{"compound": "(101) chalcopyrite GaLiTe2 surface", "method": "r2SCAN", "E_surf [J m-2]": 0.36}
{"compound": "ordered Sn0.75Ge0.25", "space_group": "P-4m2", "method": "r2SCAN", "V/N [A^3/atom]": 32.0}
{"compound": "CaSn2Zn", "space_group": "P2_1", "method": "r2SCAN", "density [g/cc]": 5.36, "energy relative to the most stable decomposition products [meV atom⁻¹]": 62, "cohesive energy (E_coh) [eV per atom]": 2.90, "DOS at E_F [per eV per atom]": 0.03}
{"compound": "NaO9P3Sr", "space_group": "P-1", "method": "r2SCAN", "vibrational Helmholtz energy A_vib at 50 K [meV atom⁻¹]": 92, "vibrational Helmholtz energy A_vib at 100 K [meV atom⁻¹]": 90, "vibrational Helmholtz energy A_vib at 200 K [meV atom⁻¹]": 82, "vibrational Helmholtz energy A_vib at 298 K [meV atom⁻¹]": 67, "vibrational Helmholtz energy A_vib at 600 K [meV atom⁻¹]": -11, "vibrational Helmholtz energy A_vib at 1000 K [meV atom⁻¹]": -165}
{"compound": "O9Ta2V4", "space_group": "P321", "method": "r2SCAN+U", "remark": "without LO-TO splitting", "highest Γ-point phonon frequency [cm-1]": 737}
{"compound": "Co2B", "space_group": "Fddd", "system": "(111) surface, ending in Co over 2 Co", "method": "r2SCAN", "E_surf [J m-2]": 2.87}
{"compound": "(100) Ag3F6Rh surface", "space_group": "C2/m", "system": "F termination above Ag, from the bulk band edges", "method": "r2SCAN", "surface electron affinity χ [eV]": 5.12}
{"compound": "O2ScSr", "space_group": "P4/mmm", "method": "r2SCAN+rVV10", "ΔH_f [eV per atom]": -3.14}
{"compound": "Zr6MnTe2", "space_group": "P-62m", "system": "(10-10) surface, ending in Zr over Te", "method": "r2SCAN", "Mn magnetic moment (topmost sites, within atomic spheres) [μB]": 2.70}
{"compound": "tetragonal C2Y", "system": "C 1s, reference: graphite, in space group 194", "method": "r2SCAN", "Fermi-level-referenced binding energy (BE) [eV]": 282.92, "core-level ΔE_b [eV]": -1.48, "initial-state contribution to the core-level shift [eV]": -0.40, "final-state contribution to the core-level shift [eV]": -1.08}
{"compound": "Ca2GeSiN4", "space_group": "I-4", "method": "GW (G₀W₀@r2SCAN)", "theoretical E_gap [eV]": 5.40}
{"compound": "β-Ga2O3", "space_group": "C2/m", "system": "Ti on Ga's site next to Zn on Ga's site", "method": "HSE06", "binding energy E_b (Ti_Ga^+ + Zn_Ga^+ ⇌ (Ti_Ga–Zn_Ga)^2+, energy cost of separating the pair) [eV]": -0.12, "binding energy E_b (Ti_Ga^+ + Zn_Ga^0 ⇌ (Ti_Ga–Zn_Ga)^+, energy cost of separating the pair) [eV]": 0.24, "binding energy E_b (Ti_Ga^+ + Zn_Ga^- ⇌ (Ti_Ga–Zn_Ga)^0, energy cost of separating the pair) [eV]": 0.62, "binding energy E_b (Ti_Ga^0 + Zn_Ga^- ⇌ (Ti_Ga–Zn_Ga)^-, energy cost of separating the pair) [eV]": 0.06}
{"compound": "CaCrN4Zr2", "space_group": "Cmcm", "method": "r2SCAN", "V/N [A^3/atom]": 12.6}
{"compound": "AlMo3V6Zn2", "space_group": "Immm", "method": "MACE-MPA-0 (machine-learned potential)", "Voigt–Reuss–Hill shear modulus [GPa]": 61.59, "VRH Young's modulus [GPa]": 165.2, "frequency of the highest optical mode at Γ in the computed cell [cm-1]": 304.3, "energy relative to the composition-weighted average of V2MoAl and V2MoZn in their Fm-3m forms [meV atom⁻¹]": -1.568, "Poisson's ratio (Hill)": 0.341, "polycrystalline longitudinal sound velocity [km/s]": 5.856}
{"compound": "BSc3Sn", "space_group": "Pm-3m", "method": "r2SCAN", "per-axis rms displacement of Sc atoms from equilibrium at 0 K [Å]": 0.046, "per-axis rms displacement of Sn atoms from equilibrium at 0 K [Å]": 0.038, "per-axis rms displacement of B atoms from equilibrium at 0 K [Å]": 0.057}
{"compound": "BeCsF6Gd", "space_group": "P2_1/m", "method": "r2SCAN", "E_hull [meV atom⁻¹]": 0.0, "cohesive energy (E_coh) [eV per atom]": 5.39, "density [g/cc]": 5.04}